- LiMnMo2O8 in C2/m: r²SCAN+U magnetic moment 0.00 μB/formula unit
- monoclinic Y<sub>2</sub>CdTi<sub>2</sub>S<sub>7</sub> in C2/m: PBEsol net moment per formula unit 0.00 μB